GGA-PBE predicts that AgGaSeS [Pna2_1] has a ρ of 5.00 g/cm³, an E_hull (compound itself excluded from the hull) of 2 meV/atom and an E_coh per atom of 3.19 eV per atom.
r²SCAN gives Cu3AuB4Se8 [P-4] a ρ of 6.32 g/cm³, an E_hull (compound itself excluded from the hull) of 100 meV/atom and an E_coh per atom of 3.87 eV per atom.
GGA-PBE predicts that Zr2Zn [I4/mmm] has a ρ of 6.69 g/cm³, an E_hull (compound itself excluded from the hull) of 14 meV/atom, an E_coh per atom of 4.68 eV per atom and a DOS at the Fermi level of 1.17 per eV per atom.
r²SCAN+rVV10 predicts that SrNi2O5 [P-1] (no spin) has a ρ of 4.99 g/cm³ and an E_coh per atom of 4.83 eV per atom.
r²SCAN predicts that BaSr3 [Pm-3m] has a ρ of 2.80 g/cm³.
r²SCAN predicts that Sc2Ti2CuP4 [P-6m2] has a ρ of 4.23 g/cm³, an E_hull (compound itself excluded from the hull) of 77 meV/atom, an E_coh per atom of 5.13 eV per atom and a DOS at the Fermi level of 0.36 per eV per atom.
r²SCAN gives U3B2N2 [P-6m2] a ρ of 13.56 g/cm³, an E_coh per atom of 6.51 eV per atom and a DOS at the Fermi level of 0.868 per eV per atom.
rev-vdW-DF2 predicts that CaNH [P4/nmm] has a ρ of 2.44 g/cm³ and an E_hull (compound itself excluded from the hull) of 137 meV/atom.
r²SCAN predicts that HfTiN [Cmmm] has a ρ of 9.64 g/cm³, an E_coh per atom of 6.67 eV per atom and a DOS at the Fermi level of 0.42 per eV per atom.
r²SCAN predicts that BeGaReO6 [P2_1] has a ρ of 4.83 g/cm³, an E_hull (compound itself excluded from the hull) of 44 meV/atom and an E_coh per atom of 5.51 eV per atom.
GGA-PBEsol predicts that CaPaPt2P2 [P-3m1] has a ρ of 10.51 g/cm³ and a DOS at the Fermi level of 0.82 per eV per atom.
r²SCAN+rVV10 predicts that CaCd2As2 [P-3m1] has a ρ of 5.78 g/cm³, an E_hull (compound itself excluded from the hull) of -87 meV/atom and an E_coh per atom of 2.94 eV per atom. Experimentally, CaCd2As2 (P-3m1) has a density of 5.74 g/cm³ (CaAl2Si2 type, X-ray density, X-ray diffraction).
r²SCAN gives Sr2Mg(BO3)2 [R-3m] a ρ of 4.25 g/cm³ and an E_coh per atom of 6.20 eV per atom.
r²SCAN+rVV10 gives KSnAs [Pnma] a ρ of 4.15 g/cm³ and an E_coh per atom of 2.92 eV per atom.
GGA-PBE gives UMg2Au2 [I4/mmm] a ρ of 10.29 g/cm³, an E_hull (compound itself excluded from the hull) of 257 meV/atom, an E_coh per atom of 3.30 eV per atom and a DOS at the Fermi level of 1.26 per eV per atom.
r²SCAN+U gives CrUO6 [C2/c] a ρ of 4.55 g/cm³ and an E_hull (compound itself excluded from the hull) of -12 meV/atom.